With DFT (PBEsol), we obtain for Cr4PtGaS8 (F-43m) a cell volume of 953.0 Å³ and a number of formula units Z of 4.
Calculations on AlN (F-43m) with PBE+D3(BJ) yield a cell volume V of 83.92 Å³, a number of formula units Z of 4 and a volume per atom of 10.49 Å³.
With r2SCAN meta-GGA, we obtain for rhombohedral Li3Pa3HfSe8 (R-3m) a unit cell volume (hexagonal axes, 45 atoms) of 1105 Å³ and a volume per atom of 24.56 Å³.
Calculations on tetragonal Mn6AlSnC2 (P4/mmm) with SevenNet-0 (machine-learned potential) yield a conventional cell volume (Z = 1) of 114.1 Å³.